Simulation summary

Hf4GaC2As in P-6m2 by r2SCAN => main component V_zz of the EFG tensor at As -2.81 ×10²¹ V/m², asymmetry parameter of the electric field gradient at As 0.00, As quadrupolar coupling constant C_Q (absolute value) 21.1 MHz, maximum arsenic nuclear quadrupole resonance (NQR) frequency 10.6 MHz
monoclinic BiPdCl₆ in No. 12 by r2SCAN+rVV10 => main component V_zz of the EFG tensor at Bi 14.6 ×10²¹ V/m², asymmetry parameter of the electric field gradient at Bi 0.70, Bi quadrupolar coupling constant C_Q (absolute value) 149 MHz, maximum bismuth nuclear quadrupole resonance (NQR) frequency 23.8 MHz
tetragonal NiIrSbO₆ in No. 102 by r2SCAN+U => main component V_zz of the EFG tensor at Ni -2.31 ×10²¹ V/m², Ni quadrupolar coupling constant C_Q (absolute value) 9.03 MHz, maximum nickel nuclear quadrupole resonance (NQR) frequency 4.53 MHz, main component V_zz of the EFG tensor at Sb 8.45 ×10²¹ V/m², asymmetry parameter of the electric field gradient at Sb 0.28
triclinic CsPH₂Cl₈ in No. 2 by r2SCAN+rVV10 => main component V_zz of the EFG tensor at Cs 3.20 ×10²¹ V/m², asymmetry parameter of the electric field gradient at Cs 0.19, Cs quadrupolar coupling constant C_Q (absolute value) 0.266 MHz, maximum cesium nuclear quadrupole resonance (NQR) frequency 0.057 MHz, main component V_zz of the EFG tensor at P -0.89 ×10²¹ V/m², asymmetry parameter of the electric field gradient at P 0.96
triclinic In₃Ga₄Sn₂ in No. 2 by r2SCAN => main component V_zz of the EFG tensor at Sn 5.39 ×10²¹ V/m², asymmetry parameter of the electric field gradient at Sn 0.30
SrCaS2 in P63/mmc by r2SCAN+rVV10 => main component V_zz of the EFG tensor at Sr -4.40 ×10²¹ V/m², asymmetry parameter of the electric field gradient at Sr 0.00, Sr quadrupolar coupling constant C_Q (absolute value) 32.4 MHz, maximum strontium nuclear quadrupole resonance (NQR) frequency 5.41 MHz, main component V_zz of the EFG tensor at Ca 0.24 ×10²¹ V/m², asymmetry parameter of the electric field gradient at Ca 0.00
orthorhombic Ca₇SnGe₂N₂ in No. 65 by r2SCAN => main component V_zz of the EFG tensor at Sn -2.52 ×10²¹ V/m², asymmetry parameter of the electric field gradient at Sn 0.33, main component V_zz of the EFG tensor at Ge -15.5 ×10²¹ V/m², asymmetry parameter of the electric field gradient at Ge 0.82, Ge quadrupolar coupling constant C_Q (absolute value) 73.3 MHz, maximum germanium nuclear quadrupole resonance (NQR) frequency 11.5 MHz
tetragonal CH₂N₄O in No. 92 by r2SCAN+rVV10 => main component V_zz of the EFG tensor at C 1.62 ×10²¹ V/m², asymmetry parameter of the electric field gradient at C 0.49, main component V_zz of the EFG tensor at H 2.51 ×10²¹ V/m², asymmetry parameter of the electric field gradient at H 0.19, H quadrupolar coupling constant C_Q (absolute value) 0.173 MHz, maximum hydrogen nuclear quadrupole resonance (NQR) frequency 0.138 MHz
monoclinic TlAgMgCl₄ in No. 11 by r2SCAN+rVV10 => main component V_zz of the EFG tensor at Tl -5.51 ×10²¹ V/m², asymmetry parameter of the electric field gradient at Tl 0.22, main component V_zz of the EFG tensor at Ag -6.14 ×10²¹ V/m², asymmetry parameter of the electric field gradient at Ag 0.74, main component V_zz of the EFG tensor at Mg 0.88 ×10²¹ V/m², asymmetry parameter of the electric field gradient at Mg 0.52
tetragonal Zr₄GeAs in No. 124 by r2SCAN => main component V_zz of the EFG tensor at Zr 1.46 ×10²¹ V/m², asymmetry parameter of the electric field gradient at Zr 0.70, Zr quadrupolar coupling constant C_Q (absolute value) 6.22 MHz, maximum zirconium nuclear quadrupole resonance (NQR) frequency 1.73 MHz, main component V_zz of the EFG tensor at Ge 13.2 ×10²¹ V/m², asymmetry parameter of the electric field gradient at Ge 0.00
CaY2RhO6 in P21/c by r2SCAN => main component V_zz of the EFG tensor at Rh -17.1 ×10²¹ V/m², asymmetry parameter of the electric field gradient at Rh 0.40
orthorhombic NaAgUSe₃ in No. 63 by r2SCAN+rVV10 => main component V_zz of the EFG tensor at Na 0.23 ×10²¹ V/m², asymmetry parameter of the electric field gradient at Na 0.92, Na quadrupolar coupling constant C_Q (absolute value) 0.590 MHz, maximum sodium nuclear quadrupole resonance (NQR) frequency 0.334 MHz, main component V_zz of the EFG tensor at Ag -3.13 ×10²¹ V/m², asymmetry parameter of the electric field gradient at Ag 0.50
Li2TeO3 in C2/c by r2SCAN+rVV10 => main component V_zz of the EFG tensor at Te -44.5 ×10²¹ V/m², asymmetry parameter of the electric field gradient at Te 0.03
monoclinic CsAgVBr₆ in No. 5 by r2SCAN+U+rVV10 => main component V_zz of the EFG tensor at V -8.29 ×10²¹ V/m², asymmetry parameter of the electric field gradient at V 0.23, V quadrupolar coupling constant C_Q (absolute value) 10.4 MHz, maximum vanadium nuclear quadrupole resonance (NQR) frequency 2.22 MHz
monoclinic Ga₂TeSeS in No. 9 by r2SCAN+rVV10 => main component V_zz of the EFG tensor at Te -23.5 ×10²¹ V/m², asymmetry parameter of the electric field gradient at Te 0.49, main component V_zz of the EFG tensor at Se -32.9 ×10²¹ V/m², asymmetry parameter of the electric field gradient at Se 0.48, main component V_zz of the EFG tensor at S -11.1 ×10²¹ V/m², asymmetry parameter of the electric field gradient at S 0.15
trigonal KW₃Cl₉ in No. 162 by r2SCAN+U => main component V_zz of the EFG tensor at K 0.44 ×10²¹ V/m², asymmetry parameter of the electric field gradient at K 0.56, K quadrupolar coupling constant C_Q (absolute value) 0.648 MHz, maximum potassium nuclear quadrupole resonance (NQR) frequency 0.340 MHz, main component V_zz of the EFG tensor at W -12.2 ×10²¹ V/m², asymmetry parameter of the electric field gradient at W 0.46